Computed values

Task: estimate the DFT-r2SCAN result for Pt$_3$Fe$_2$La in P6/mmm, no. 191.
Answer: unit cell volume (6 atoms) 107.0 Å³